Compound; Space group; Method; Absorption of a small sphere in water (400 to 700 nm) [μm²/μm³]; Absorption of a small sphere in water (700 to 1350 nm) [μm²/μm³]
YbZn2As2; #164; DFT (r2SCAN); 4.9; 3.7
Ag2Hg2I3; C2/m; r2SCAN+rVV10; 7.5; 9.4
CaAu5Al; I-4m2; DFT (r2SCAN); 22; 4.3
SrRuIrGe2; #119; DFT (r2SCAN); 15; 7.1
Ti5Ta2Co2Zn; P4/mbm; DFT (r2SCAN); 11; 4.2
Sc2MgPd2; #71; DFT (r2SCAN); 23; 6.5
face-centered cubic platinum; -; DFT (r2SCAN); 11; 1.8
La4AgZn3; P4/mmm; DFT (r2SCAN); 22; 5.3
LaIr2SnSb; #129; DFT (r2SCAN); 16; 7.4
La3Mo2N6; I4/mmm; DFT (r2SCAN); 9.4; 17
CoIrAl2; #225; DFT (r2SCAN); 18; 6.0
AuTeSe4; C2/m; r2SCAN+rVV10; 12; 4.3
NbPt5; #65; DFT (r2SCAN); 8.1; 3.3
CaLa3Co; Pm-3m; DFT (r2SCAN); 20; 6.8
Li8Zn2Ge3; #167; DFT (r2SCAN); 8.6; 2.3
CoBe12; #139; DFT (r2SCAN); 11; 4.6
ScRhIn; #62; DFT (r2SCAN); 13; 4.8
Sr5YSe6; #12; r2SCAN+rVV10; 0.88; 13
Zn5Ga2; I4/mmm; DFT (r2SCAN); 4.0; 0.80
La4IrGa12; Im-3m; DFT (r2SCAN); 13; 3.8
La8Ir3PtTe4; #166; r2SCAN+rVV10; 7.8; 9.6
PtCuSi; #62; DFT (r2SCAN); 17; 6.1
Sc3NiCu2; #65; DFT (r2SCAN); 25; 8.7
V6PtIn; #200; DFT (r2SCAN); 11; 3.2